Compound & Symmetry & Functional & Conventional cell volume [Å³] & Number of atoms in the cell \\
\hline
MgZn2O3 & P3m1 & LDA+U & 68.90 & 6 \\